{"formula": "MgMnAl2O6 (magnesium manganese aluminum oxide)", "sg": "R3", "case": "temperature: 300", "xc": "Boltzmann equation in PET-OMat, on a structure that the potential relaxed and DFT didn't", "remark": "without scattering by spins", "lattice thermal conductivity along b at 300 K by the Boltzmann equation in a learned potential [W/(m K)]": 18.66, "lattice thermal conductivity along c at 300 K by the Boltzmann equation in a learned potential [W/(m K)]": 21.06}